Simulation summary

1. CaMgCu₄ intermetallic in F4̄3m: r2SCAN absorption of a small sphere in water (400 to 700 nm) 28 μm²/μm³, absorption of a small sphere in water (700 to 1350 nm) 3.8 μm²/μm³
2. zinc beryllium selenide ZnBeSe₂ in P4̄m2: r2SCAN shifted to the HSE06 gap onset of direct absorption at 1 per μm 3.54 eV, calculated onset above band gap 0.04 eV, onset of direct absorption at 10 per μm 4.46 eV, direct absorption at 589 nm 0.00 per μm, efficiency of an ideal solar cell 0.5 μm thick by direct absorption 1.0 %
3. C8H6N2O2Se4 in P-1, +1.6% biaxial strain in the (100) plane, other dimensions held: r2SCAN+D3(BJ) mean distance to the nearest neighbour 1.320 Å, shortest distance from N to its first shell of neighbours 1.359 Å, longest distance from N to its first shell of neighbours 1.457 Å
4. lithium barium arsenide LiBaAs in P4/nmm: r2SCAN with the gap of HSE06, with independent particles film's extinction coefficient k at 365 nm 1.40, film's refractive index n at 365 nm 3.01
5. barium strontium tin oxide Ba₄SrSn₃O₁₂ in Im3̄m, neutral oxygen-site vacancy (next to 2 Sn), 40-atom cell, μ_i = μ_i(pure element): r2SCAN (remark: doubtful: it includes the strain energy of another functional's geometry) formation energy -0.84 eV
6. zirconium tantalum carbide ZrTaC₂ in P3̄m1: HSEsol density of states within about 0.4 eV of the Fermi level 0.196 states/eV per atom, shear modulus (Hill average) 225.8 GPa, Young's modulus (Hill average) 542.3 GPa, elastic constant C11 591.1 GPa, elastic constant C12 146.5 GPa, elastic constant C13 169.1 GPa
7. C₆H₈N₂O₄S in P2₁/m: r2SCAN+D3(BJ) formation energy -0.52 eV per atom
8. FeNiPd₄ intermetallic in Cmmm: r2SCAN magnetisation 0.78 T, spin polarisation at Fermi level -62 %
9. MgGeAs₂ (001) (I4̄2d) deposited on SrTiN₂ (001) (P4/nmm): r2SCAN+rVV10 with HSE06 band edges valence offset (film less substrate) 0.41 eV, conduction offset (film less substrate) 0.01 eV
10. lithium barium phosphide LiBaP in P6₃/mmc: r2SCAN + spin-orbit coupling undoped Seebeck coefficient (a, 900 K) -263 μV/K, undoped Seebeck coefficient (c, 900 K) -93 μV/K
11. LiAsO₃ (lithium metaarsenate) in C2/c: r2SCAN electrons per atom (filled shells, As 4s) 0.5, band centre from the valence band top (filled shells, As 4s) -8.36 eV, electrons per atom (filled shells, As 4p) 1.2, band centre from the valence band top (filled shells, As 4p) -4.52 eV, electrons per atom (filled shells, O 2p) 5.0, band centre from the valence band top (filled shells, O 2p) -2.06 eV
12. magnesium scandium zirconium nitride MgScZrN₃ in Cmcm: AFQMC on cohesion (against r2SCAN) correction by AFQMC to the cohesive energy 0.00 eV per atom
13. GeSi₂As₃ in C2/m, hole transport: HSE06 + spin-orbit coupling Seebeck coefficient at 600 K (doping 1e+18 per cm³) 588 μV/K, Seebeck coefficient at 600 K (doping 1e+19 per cm³) 390 μV/K, Seebeck coefficient at 600 K (doping 1e+20 per cm³) 192 μV/K, Seebeck coefficient at 600 K (doping 1e+21 per cm³) 33 μV/K
14. SrAs₂O₄ in C2: r2SCAN and r2SCAN+rVV10 largest Pockels coefficient 4.34 pm/V, largest n3r 27.9 pm/V, largest n3r over the permittivity along the field 2.87 pm/V
15. Pd₂ZnIn intermetallic in P4/mmm: r2SCAN interband ε2 (3 eV) 7.7, interband ε2 (5 eV) 6.8
16. tantalum copper gallium carbide Ta₄CuGaC₂ in P6̄m2: r2SCAN reflectance (450 nm) 43 %, reflectance (550 nm) 47 %, reflectance (633 nm) 55 %, reflectance (650 nm) 55 %
17. sodium cadmium aluminum fluoride NaCdAlF₆ in Pnma: r2SCAN mean phonon frequency (Na) 177 cm-1, mean phonon frequency (Cd) 138 cm-1, mean phonon frequency (Al) 461 cm-1, mean phonon frequency (F) 312 cm-1
18. TiGeO₄ in P4̄2₁m: r2SCAN+rVV10 calculated band gap 1.96 eV
19. Sc₃AgGa₂ intermetallic in P4/mmm: r2SCAN absorption of a small sphere in water (400 to 700 nm) 16 μm²/μm³, absorption of a small sphere in water (700 to 1350 nm) 4.5 μm²/μm³
20. GdCoTeO6 in P-31c: r2SCAN + spin-orbit coupling spin magnetisation 0.75 T
21. HfZr₉Al₂ intermetallic in P4/mmm: r2SCAN states at the Fermi level 0.95 per eV per atom
22. Ba2MgAg3Bi4 in P-4m2: r2SCAN+rVV10 interband ε2 (0.5 eV) 17, interband ε2 (0.75 eV) 11, interband ε2 (1 eV) 8.6, interband ε2 (1.25 eV) 6.1, interband ε2 (1.5 eV) 7.5, interband ε2 (2 eV) 17
23. Ti3Pd4 in R-3: r2SCAN reflectance (450 nm) 45 %, reflectance (550 nm) 50 %, reflectance (633 nm) 49 %, reflectance (650 nm) 49 %
24. Sm₂O₂S (0001) (P3̄m1) deposited on HfSiO₄ (100) (I4₁/amd): r2SCAN+rVV10 with HSE06 band edges (remark: 4f levels left out) valence offset (film less substrate) 1.92 eV, conduction offset (film less substrate) -1.44 eV